According to r²SCAN, hexagonal close-packed Re (at 7.5 GPa) has a D(E) averaged from about 0.2 eV below to about 0.2 eV above E_F of 0.729 states/eV per atom, a polarization-averaged intraband plasma energy of 7.833 eV, a bare in-plane plasma frequency ω_p,ab of 7.179 eV, a free-carrier plasma energy in the c direction of 9.000 eV, a direction-averaged ρλ of 5.962 10⁻¹⁶ Ω m² and a resistivity–mean free path product in the basal plane of 7.082 10⁻¹⁶ Ω m². According to GGA-PBEsol, InAuPdSb (P3m1) has a D(E) averaged from about 0.2 eV below to about 0.2 eV above E_F of 0.359 states/eV per atom, a Fermi-surface average of v_F of 8.359 10⁵ m/s, a polarization-averaged intraband plasma energy of 5.946 eV, a bare in-plane plasma frequency ω_p,ab of 6.365 eV, a free-carrier plasma energy in the c direction of 5.003 eV and a direction-averaged ρλ of 13.19 10⁻¹⁶ Ω m². At the r²SCAN level, D022 TaAl₃ (I4/mmm) shows a D(E) averaged from about 0.2 eV below to about 0.2 eV above E_F of 0.134 states/eV per atom, a G_VRH of 115.5 GPa, an aggregate Young's modulus Y (VRH) of 273.1 GPa, an elastic tensor component C11 of 269.4 GPa, an elastic tensor component C12 of 104.2 GPa and an elastic tensor component C13 of 59.80 GPa. At the LDA level, D022 VAl₃ (I4/mmm) (+4.5% uniaxial strain along [110]) (remark: doubtful) shows a D(E) averaged from about 0.2 eV below to about 0.2 eV above E_F of 0.208 states/eV per atom. At the GGA-PBEsol level, L12 Ni3Ge (Pm-3m) (at 8 GPa) (remark: doubtful) shows a D(E) averaged from about 0.2 eV below to about 0.2 eV above E_F of 0.458 states/eV per atom. According to r²SCAN, intermetallic Mg₂Cd (Fm-3m) has a D(E) averaged from about 0.2 eV below to about 0.2 eV above E_F of 0.471 states/eV per atom, a Fermi-surface average of v_F of 9.811 10⁵ m/s, a polarization-averaged intraband plasma energy of 7.255 eV and a direction-averaged ρλ of 10.11 10⁻¹⁶ Ω m². According to r²SCAN, intermetallic BaSn (Cmcm) has a D(E) averaged from about 0.2 eV below to about 0.2 eV above E_F of 0.293 states/eV per atom, a Fermi-surface average of v_F of 3.448 10⁵ m/s, a polarization-averaged intraband plasma energy of 1.628 eV and a direction-averaged ρλ of 85.81 10⁻¹⁶ Ω m². According to r²SCAN, B2 ScAg has a D(E) averaged from about 0.2 eV below to about 0.2 eV above E_F of 0.706 states/eV per atom and a Fermi-surface average of v_F of 5.299 10⁵ m/s. According to GGA-PBEsol, intermetallic CoNiIn₂ (P4/mmm) (-2.4% biaxial strain in the (001) plane, other dimensions held) has a D(E) averaged from about 0.2 eV below to about 0.2 eV above E_F of 0.545 states/eV per atom, a Fermi-surface average of v_F of 4.675 10⁵ m/s, a spin polarization near the Fermi level of -4.41 %, a largest local magnetic moment (spin contribution) of 0.581 μB, an energy difference ΔE with respect to the unstrained lattice of 16.73 meV per atom and an avg. in-plane stress (+ = tension) of -7.824 GPa. At the LDA level, Mn2InB2 (Cmmm) (+1.8% shear strain between [001] and [100]) shows a D(E) averaged from about 0.2 eV below to about 0.2 eV above E_F of 0.750 states/eV per atom. According to GGA-PBE, intermetallic NiAgIr₂ (P4/mmm) has a D(E) averaged from about 0.2 eV below to about 0.2 eV above E_F of 1.397 states/eV per atom. According to GGA-PBEsol, RuMo₃N₄ (ruthenium molybdenum nitride) (P-6m2) (on the lattice of TaMo3N4) has a D(E) averaged from about 0.2 eV below to about 0.2 eV above E_F of 0.527 states/eV per atom. According to optB88-vdW, Ge2SiC (R3m) has a D(E) averaged from about 0.2 eV below to about 0.2 eV above E_F of 0.126 states/eV per atom. At the GGA-PBE level, intermetallic MoWAl₆ (P4/mmm) shows a D(E) averaged from about 0.2 eV below to about 0.2 eV above E_F of 0.748 states/eV per atom. According to GGA-PBEsol, a (110) film of TaAl (about 12 Å thick ({100} on the underlying cubic axes), with In for the outermost Al) has a D(E) averaged from about 0.2 eV below to about 0.2 eV above E_F of 0.520 states/eV per atom. At the GGA-PBEsol level, rocksalt NbC shows a D(E) averaged from about 0.2 eV below to about 0.2 eV above E_F of 0.361 states/eV per atom, a Fermi-surface average of v_F of 8.164 10⁵ m/s, a polarization-averaged intraband plasma energy of 7.558 eV and a direction-averaged ρλ of 7.111 10⁻¹⁶ Ω m². According to rSCAN, Ti₄Al₂CN (P-3m1) has a D(E) averaged from about 0.2 eV below to about 0.2 eV above E_F of 0.435 states/eV per atom. According to PBEsol+SOC, LaAgSb₂ (lanthanum silver antimonide) (P4/nmm) (remark: doubtful) has a D(E) averaged from about 0.2 eV below to about 0.2 eV above E_F of 0.261 states/eV per atom. At the GGA-PBE level, RuS₂ (ruthenium sulfide) (P4₂/mnm) shows a D(E) averaged from about 0.2 eV below to about 0.2 eV above E_F of 0.393 states/eV per atom. According to r²SCAN, CsCl-type TiRu has a D(E) averaged from about 0.2 eV below to about 0.2 eV above E_F of 0.240 states/eV per atom. According to GGA-PBE, rocksalt HfN (-3.6% biaxial strain in the (110) plane) has a D(E) averaged from about 0.2 eV below to about 0.2 eV above E_F of 0.277 states/eV per atom, a Fermi-surface average of v_F of 11.27 10⁵ m/s, an energy difference ΔE with respect to the unstrained lattice of 52.58 meV per atom and an avg. in-plane stress (+ = tension) of -21.62 GPa. At the GGA-PBE level, Ti2RhCu (P4mm) (remark: doubtful: the average over energy may be far from the value at the Fermi level itself, and can even change the other way) shows a D(E) averaged from about 0.2 eV below to about 0.2 eV above E_F of 0.834 states/eV per atom. At the GGA-PBE level, HfZrCO (P4/mmm) (on the lattice of HfZrCN) shows a D(E) averaged from about 0.2 eV below to about 0.2 eV above E_F of 0.364 states/eV per atom and a Fermi-surface average of v_F of 7.434 10⁵ m/s. According to WC, fluorite-type AuIn₂ has a D(E) averaged from about 0.2 eV below to about 0.2 eV above E_F of 0.346 states/eV per atom and a Fermi-surface average of v_F of 11.62 10⁵ m/s.